First-principles data

AgSn3Te4 (I4/mmm) by r2SCAN+rVV10 => occupied Te 5s band center relative to the Fermi level -11.35 eV, tellurium 5p occupation number per atom 4.4, occupied Te 5p band center relative to the Fermi level -2.87 eV
La₆P₃TeSe₂ (C2/m) by r2SCAN+rVV10 => occupied Te 5s band center relative to the Fermi level -11.93 eV, tellurium 5p occupation number per atom 4.4, occupied Te 5p band center relative to the Fermi level -3.65 eV, selenium 4p occupation number per atom 4.6, occupied Se 4p band center relative to the Fermi level -4.00 eV
La₂MgCSb (P4/mmm) by r2SCAN => occupied Sb 5s band center relative to the Fermi level -9.54 eV, antimony 5p occupation number per atom 3.8, occupied Sb 5p band center relative to the Fermi level -2.78 eV
NaAg₂Np₃S₈ (sodium silver neptunium sulfide) (R3m) by r2SCAN+rVV10 => occupied S 3p band center relative to the Fermi level -2.52 eV
Cu₃AsSe₄ (Pmn2₁) by r2SCAN => occupied Se 4p band center relative to the Fermi level -3.98 eV
LaAcNi₂Sb₂ (lanthanum actinium nickel antimonide) (P3̄m1) by r2SCAN => occupied Sb 5p band center relative to the Fermi level -3.10 eV
UTeSe (Pnma) by r2SCAN+rVV10 => occupied Te 5p band center relative to the Fermi level -2.59 eV, selenium 4p occupation number per atom 4.3, occupied Se 4p band center relative to the Fermi level -3.17 eV
LaRhBi3 (Pbcm) by r2SCAN+rVV10 => occupied Bi 6s band center relative to the Fermi level -11.07 eV, bismuth 6p occupation number per atom 3.2, occupied Bi 6p band center relative to the Fermi level -2.85 eV
Cu₅Sn₂Te₇ (copper tin telluride) (C2) by r2SCAN+rVV10 => occupied Te 5s band center relative to the Fermi level -11.68 eV, tellurium 5p occupation number per atom 4.5, occupied Te 5p band center relative to the Fermi level -3.23 eV
Y₄PdSeS₂ (P2/m) by r2SCAN => occupied S 3p band center relative to the Fermi level -5.27 eV